DFT-r2SCAN predicts that PaReAl₂ (P2₁/m) has a ρλ along the worst axis of 32.8 ×10⁻¹⁶ Ω m².